Simulation summary

We ran DFT (LDA) on Mo3Rh (space group P-6m2) and found that its density of states N(E) averaged over approximately E_F ± 0.2 eV is 0.991 states/eV per atom and its average band velocity magnitude at E_F is 3.989 10⁵ m/s.